Q: What does r²SCAN+rVV10 give for IrO(Se2O5)(SeO3) (Cc)?
A: The intralayer electron effective mass is 7.3 m_0, the density of states effective mass for electrons is 5.3 m_0, the effective density of states for electrons at T = 300 K is 3.1e+20 cm⁻³, the energy separation to the next conduction band of the same spin is 0.00 eV, the energy separation to the opposite-spin conduction band minimum is 0.51 eV and the hole effective mass mh* is 5.0 m_0.